{"formula": "marcasite-type ruthenium diantimonide", "sg": "Pnnm, No. 58", "case": "(101) slab", "xc": "RPBE", "RPBE E_ads(H2, molecular) [eV]": -0.40}